## ScIn2S4 (Imma, #74)
r2SCAN results
cell volume V: 653.5 Å³
number of formula units Z: 4

## Ti3TaC4 (I4/mmm, #139)
r2SCAN results
cell volume V (Z = 2): 166.4 Å³
volume per atom: 10.40 Å³

## hexagonal perovskite Ba8CoNb6O24
r2SCAN results
cell volume V (Z = 1): 550.7 Å³
volume per atom: 14.12 Å³

## Ti2SiGe3 (Pc, #7)
MACE-MPA-0 (machine-learned potential) results
cell volume V: 186.5 Å³
number of atoms in the cell: 12

## Ba2Pb2TaNb3O12 (I4mm, #107)
r2SCAN results
cell volume V: 543.3 Å³
number of formula units Z: 2

## PdAu4 (C2/m)
r2SCAN results
cell volume V: 171.2 Å³
number of atoms in the cell: 10

## B4C (Cm)
vdW-DF-cx results
cell volume V (30 atoms): 218.1 Å³

## PrZn5 (P6/mmm, #191)
MACE-MPA-0 (machine-learned potential) results
cell volume V (6 atoms): 107.2 Å³

## La3Y2LuSb3As3 (Cm, #8)
PBEsol results
cell volume V: 675.9 Å³
number of formula units Z: 2

## NaZnBe2F8 (C2/m, #12)
r2SCAN results
cell volume V (Z = 2): 279.4 Å³
volume per atom: 11.64 Å³

## K3TaNb2O9 (Amm2, #38)
r2SCAN results
cell volume V: 387.5 Å³
number of formula units Z: 2
volume per atom: 12.92 Å³

## CsK3Ag4O4 (Imm2, #44)
MACE-MPA-0 (machine-learned potential) results
cell volume V: 596.2 Å³
number of formula units Z: 2
volume per atom: 24.84 Å³